DFT results

Formula, Space group, Functional, Calculated band gap [eV]
Ag2BiInS4, "Pmn21, #31", HSE06, 1.90
H6N2NiO6V2, "Pnma, #62", HSE06, 3.04